- Fm-3m KCl(100) on Pm-3m BaSnO3(100): r2SCAN+rVV10 with HSE06 band edges valence band offset ΔE$_{v}$ (positive if lower in the substrate) -0.907 eV, conduction band offset ΔE$_{c}$ (positive if lower in the substrate) 3.10 eV
- cubic GaAs (110) on a tetragonal BaMoO$_{4}$ (001) substrate, lattice match 2: r2SCAN+rVV10 with HSE06 band edges valence band offset ΔE$_{v}$ (positive if lower in the substrate) 3.97 eV, conduction band offset ΔE$_{c}$ (positive if lower in the substrate) -0.245 eV
- trigonal Si$_{3}$N$_{4}$ (10$\bar{1}$0) on a cubic VFeSb (110) substrate: r2SCAN+rVV10 with HSE06 band edges valence band offset ΔE$_{v}$ (positive if lower in the substrate) -1.55 eV, conduction band offset ΔE$_{c}$ (positive if lower in the substrate) 3.15 eV
- tetragonal InGaAs$_{2}$ (001) [zincblende (100)] on a tetragonal CaHCl (001) substrate: r2SCAN+rVV10 with HSE06 band edges valence band offset ΔE$_{v}$ (positive if lower in the substrate) 2.28 eV, conduction band offset ΔE$_{c}$ (positive if lower in the substrate) -2.08 eV
- orthorhombic Ag$_{2}$BaSnS$_{4}$ (001) on a monoclinic La$_{2}$SiO$_{5}$ (100) substrate: r2SCAN+rVV10 with HSE06 band edges valence band offset ΔE$_{v}$ (positive if lower in the substrate) 2.08 eV, conduction band offset ΔE$_{c}$ (positive if lower in the substrate) -2.85 eV
- P63/mmc BN(0001) on Cmcm BaPdS2(010): r2SCAN+rVV10 with HSE06 band edges valence band offset ΔE$_{v}$ (positive if lower in the substrate) -2.65 eV, conduction band offset ΔE$_{c}$ (positive if lower in the substrate) 1.67 eV
- Fm-3m PbTe(100) on I4/mmm Rb2CaH4(001): r2SCAN+rVV10 with HSE06 band edges valence band offset ΔE$_{v}$ (positive if lower in the substrate) 1.84 eV
- cubic BaF$_{2}$ (110) on a cubic SrS (100) substrate: r2SCAN+rVV10 with HSE06 band edges valence band offset ΔE$_{v}$ (positive if lower in the substrate) -4.84 eV, conduction band offset ΔE$_{c}$ (positive if lower in the substrate) 0.576 eV
- orthorhombic In$_{4}$Se$_{3}$ (010) on a tetragonal CsN$_{3}$ (110) substrate: r2SCAN+rVV10 with HSE06 band edges valence band offset ΔE$_{v}$ (positive if lower in the substrate) -0.14 eV, conduction band offset ΔE$_{c}$ (positive if lower in the substrate) -4.92 eV
- trigonal SrMg$_{2}$Bi$_{2}$ (10$\bar{1}$1) on an orthorhombic Te$_{2}$SO$_{7}$ (010) substrate: r2SCAN+rVV10 with HSE06 band edges valence band offset ΔE$_{v}$ (positive if lower in the substrate) 4.98 eV, conduction band offset ΔE$_{c}$ (positive if lower in the substrate) 0.718 eV
- cubic PbSe (110) on an orthorhombic BaNb$_{2}$O$_{6}$ (010) substrate: r2SCAN+rVV10 with HSE06 band edges valence band offset ΔE$_{v}$ (positive if lower in the substrate) 3.31 eV
- rhombohedral Ga$_{2}$O$_{3}$ (0001) on a tetragonal PbTiO$_{3}$ (100) substrate: r2SCAN+rVV10 with HSE06 band edges valence band offset ΔE$_{v}$ (positive if lower in the substrate) -1.19 eV, conduction band offset ΔE$_{c}$ (positive if lower in the substrate) 0.59 eV